BeAl2TeSe3 (P1) by r2SCAN+rVV10 → unit cell volume 166.3 Å³, number of atoms in the cell 7
ZrTiAu (Imma) by r2SCAN meta-GGA → unit cell volume (Z = 4) 226.3 Å³, volume per atom 18.86 Å³
BaAl2TiO6 (R32) by DFT-LDA → unit cell volume (hexagonal axes, 30 atoms) 309.6 Å³, volume per atom 10.32 Å³
Ca₂Pd₂Sb (Immm) by GGA-PBEsol → unit cell volume (10 atoms) 219.9 Å³
RbMg4P2As (P4/mmm) by DFT-LDA → unit cell volume 191.8 Å³, number of formula units Z 1
4H-SnS₂ (P6₃mc) by r2SCAN+rVV10 → unit cell volume (Z = 2) 138.4 Å³
CaAuZn₂Pb (I4mm) by rMS-RPBEl → unit cell volume (Z = 2) 226.3 Å³, volume per atom 22.63 Å³
AuIn₃As₂S₂ (P4̄m2) by PET-MAD-S 1.6 (machine-learned potential) → unit cell volume 209.5 Å³, number of formula units Z 1